Simulation summary

[PET-OMat-S (machine-learned potential)] HfNi4S4 (space group I-42m, tetragonal): volume of the unit cell = 301.1 Å³, number of atoms in the cell = 18
[SevenNet-l3i5 (machine-learned potential)] NbAl4 (space group Cm, monoclinic): volume of the unit cell = 509.2 Å³, number of atoms in the cell = 30, volume per atom = 16.97 Å³